- La3CI5 [P-1]: r²SCAN+rVV10 maximum acousto-optical figure of merit n⁶p²/(ρv³) for longitudinal sound waves 1733.4 10⁻¹⁵ s³/kg, maximum Brillouin figure of merit n⁷p²/(ρv) 27314 10⁻⁹ m² s/kg, mean refractive index change per unit pressure 173.53 10⁻³ per GPa, maximum stress-optic constant C 256.7 per TPa